{"formula": "Ag2Al13", "sg": "P-1", "xc": "DFT-r2SCAN", "shear modulus G [GPa]": 35.5, "Young's modulus of elasticity [GPa]": 94.7, "Poisson ratio": 0.33, "density [g cm⁻³]": 3.87, "incompressibility K [GPa]": 93.8, "universal anisotropy index (5G_V/G_R + K_V/K_R − 6)": 0.05}
{"formula": "Ti2NbSn", "sg": "P4_2/mmc", "case": "in the unit cell of Ti2VSn", "xc": "DFT-r2SCAN", "N(E) within ~0.4 eV of E_F [states/eV per atom]": 1.312}